G0W0@r²SCAN predicts that CrTiTaO₆ (P4₂nm) (start: r²SCAN) has a fundamental gap from single-shot GW on top of r²SCAN of 2.95 eV, a minimum spin-conserving direct band gap (r2SCAN+G0W0) of 2.99 eV, a spin splitting of the conduction band edge (r2SCAN+G0W0) of 0.00 eV and an exchange splitting of the valence band maximum from G₀W₀ on top of r²SCAN of 0.00 eV.

G0W0@r²SCAN predicts that Ga₂V₂S₅ (R3m) (start: r²SCAN) has a fundamental gap from single-shot GW on top of r²SCAN of 0.91 eV, a minimum spin-conserving direct band gap (r2SCAN+G0W0) of 1.01 eV, a spin splitting of the conduction band edge (r2SCAN+G0W0) of 0.00 eV and an exchange splitting of the valence band maximum from G₀W₀ on top of r²SCAN of 0.00 eV.